- CsCl-type CsH in Pm-3m, #221: r²SCAN ΔH_f -0.2 eV per atom; vs lab value: CsH (rock-salt, Fm-3m): formation enthalpy = -54.2 kJ/mol (298 K)
- InSb3Se3Te3 in Cm, #8, 2D form, 1 layer: MACE-MPA-0+D3(BJ) (machine-learned potential) ΔH_f -0.2 eV per atom
- hexagonal LiBH4: r2SCAN+rVV10 ΔH_f -0.3 eV per atom; vs lab value: LiBH4 (Pnma): formation enthalpy = -194.2 kJ/mol
- Ag3KBr4 in Pm-3m, #221: PET-OMAD-S (machine-learned potential) ΔH_f -0.7 eV per atom